Calculated properties

## Y₁₂Pd₆In (Im3̄)
r2SCAN results
remark: metallic, and in good metals electrons carry most of the heat
K/G: 2.54
longitudinal sound velocity: 3.96 km/s
S-wave velocity V_S: 2.01 km/s
Debye velocity: 2.25 km/s
Debye characteristic temperature: 226 K
minimum lattice thermal conductivity κ_min: 0.50 W m⁻¹ K⁻¹